Computed values

CuInTe2 (I-42d) was studied in r2SCAN, where its proportion of the positive part of the thermal expansion coefficient α at room temperature cancelled by phonons with Grüneisen parameter γ < 0, from the r2SCAN functional equals 13 %, its mean linear thermal expansion coefficient at room temperature within the full quasi-harmonic approximation (r2SCAN) equals 10.6 10⁻⁶/K and its adiabatic temperature change with pressure dT_ad/dP (300 K, r2SCAN) equals 6.74 K/GPa. Experimentally, it has a linear thermal expansion coefficient of 7.1 10⁻⁶/K (chalcopyrite, 300 K).